Computed values

double perovskite Ca2O6SbSc, calcium on the scandium site (CaSc) by r2SCAN with HSE06 band edges => zero-phonon line energy E_ZPL for capture of an electron by the defect with charge 0 4.71 eV, lattice relaxation energy for electron capture by the 0 charge state 1.38 eV, mean phonon energy ħω for electron capture at q = 0 58 meV, lower bound to the Huang-Rhys S factor for electron capture at a centre in charge state 0 23.7, classical NMP barrier (e⁻ capture, initial charge state 0) 2.01 eV, vertical emission energy for radiative electron capture by the 0 state 3.33 eV
geikielite (magnesium metatitanate) (R-3), chlorine incorporated on the oxygen sublattice (ClO) by r2SCAN with HSE06 band edges (remark: further charges may be stable) => ZPL for capture of a valence-band hole (initial charge state 0) 4.05 eV, lattice relaxation energy for hole capture by the 0 charge state 1.00 eV, mean phonon energy ħω for hole capture at q = 0 70 meV, S (Huang–Rhys, lower bound) for h⁺ capture at q = 0 14.2, classical nonradiative hole-trapping barrier (defect charge 0 before capture) 2.33 eV, luminescence peak if a centre of charge 0 captures a hole radiatively 3.05 eV
orthorhombic GaLaO5Sr2 (Fmmm), magnesium incorporated on the lanthanum sublattice (MgLa) by r2SCAN with HSE06 band edges => zero-phonon line energy E_ZPL for capture of an electron by the defect with charge 0 3.88 eV, lattice relaxation energy for electron capture by the 0 charge state 1.37 eV, mean phonon energy ħω for electron capture at q = 0 40 meV, lower bound to the Huang-Rhys S factor for electron capture at a centre in charge state 0 34.0, classical NMP barrier (e⁻ capture, initial charge state 0) 1.15 eV, vertical emission energy for radiative electron capture by the 0 state 2.51 eV
monoclinic LuNbO4 (lutetium niobate) (P2/c), magnesium incorporated on the lutetium sublattice (MgLu) by r2SCAN with HSE06 band edges (remark: further charges may be stable) => zero-phonon line energy E_ZPL for capture of an electron by the defect with charge 0 4.23 eV, lattice relaxation energy for electron capture by the 0 charge state 1.25 eV, mean phonon energy ħω for electron capture at q = 0 59 meV, lower bound to the Huang-Rhys S factor for electron capture at a centre in charge state 0 21.2, classical NMP barrier (e⁻ capture, initial charge state 0) 1.76 eV, vertical emission energy for radiative electron capture by the 0 state 2.97 eV
monoclinic Sr2V2O7 (strontium pyrovanadate) (C2/m), europium incorporated on the strontium sublattice (Eu_Sr) by r2SCAN with HSE06 band edges => ZPL for capture of a valence-band hole (initial charge state 0) 2.86 eV, lattice relaxation energy for hole capture by the 0 charge state 0.55 eV, mean phonon energy ħω for hole capture at q = 0 70 meV, S (Huang–Rhys, lower bound) for h⁺ capture at q = 0 7.8, classical nonradiative hole-trapping barrier (defect charge 0 before capture) 2.46 eV, luminescence peak if a centre of charge 0 captures a hole radiatively 2.32 eV
monoclinic Al7N8Sc (Cm), nitrogen vacancy (VN), site 2a: 0.76 0 0.65 by r2SCAN with HSE06 band edges (remark: further charges may be stable) => ZPL for capture of a valence-band hole (initial charge state 0) 3.65 eV, lattice relaxation energy for hole capture by the 0 charge state 0.67 eV, mean phonon energy ħω for hole capture at q = 0 71 meV, S (Huang–Rhys, lower bound) for h⁺ capture at q = 0 9.4, classical nonradiative hole-trapping barrier (defect charge 0 before capture) 3.29 eV, luminescence peak if a centre of charge 0 captures a hole radiatively 2.97 eV
Ca3SeS2 (P-3m1), N on S's site by r2SCAN with HSE06 band edges => zero-phonon line energy E_ZPL for capture of an electron by the defect with charge 0 2.08 eV, lattice relaxation energy for electron capture by the 0 charge state 0.83 eV, mean phonon energy ħω for electron capture at q = 0 28 meV, lower bound to the Huang-Rhys S factor for electron capture at a centre in charge state 0 29.9, vertical emission energy for radiative electron capture by the 0 state 1.25 eV
wolframite-type ScNbO4 (P2/c), Sc vacancy by r2SCAN with HSE06 band edges (remark: further charges may be stable) => zero-phonon line energy E_ZPL for capture of an electron by the defect with charge +1 3.38 eV, lattice relaxation energy for electron capture by the +1 charge state 2.79 eV